Calculated properties

Compound; Symmetry; Theory; Remark; Result
CaZnAsCl; R-3m; DFT-LDA; -; "unit cell volume (hexagonal axes, Z = 6) 512.8 Å³; volume per atom 21.37 Å³"
RbKPdH2; I4mm; GGA-PBEsol; -; cell volume (Z = 2) 213.8 Å³
IrSn; Cmcm; r²SCAN; -; conventional cell volume (Z = 4) 155.3 Å³
Cu3N; Pm-3m; GGA-PBEsol; -; "cell volume 53.40 Å³; number of formula units Z 1; volume per atom 13.35 Å³"
Y6Fe; Pnma; r²SCAN; -; "conventional cell volume 856.2 Å³; number of atoms in the cell 28; volume per atom 30.58 Å³"
YbMnO3; Pnma; r²SCAN; -; unit-cell volume (Z = 4) 215.6 Å³
Ba2MgCrO6; Fm-3m; HSE; -; "unit cell volume 494.4 Å³; number of atoms in the cell 40"
carborundum (SiC); Cmmm; r²SCAN; -; "volume of the unit cell 116.2 Å³; number of formula units Z 4"
YRu3B2; P6/mmm; r²SCAN; -; "unit cell volume (Z = 1) 78.42 Å³; volume per atom 13.07 Å³"
Cs3SeS4; C2; r²SCAN+rVV10; -; "volume of the unit cell (32 atoms) 1058 Å³; volume per atom 33.06 Å³"
tetragonal silver monoiodide; P4/nmm; GFN1-xTB (tight binding); doubtful: it relaxed to a cell whose proportions differ from the given one's by over 8%; "unit cell volume 125.6 Å³; number of atoms in the cell 4"
Ag2Sb; Fm-3m; OFR2; -; "cell volume V 271.3 Å³; number of formula units Z 4; volume per atom 22.61 Å³"